First-principles data

[PET-OMAD-S (machine-learned potential)] In4As3Sb (Cm): volume of the conventional unit cell = 476.2 Å³, number of formula units Z = 2
[r2SCAN] CaAg2In2 (C2/m): volume of the conventional unit cell (10 atoms) = 243.6 Å³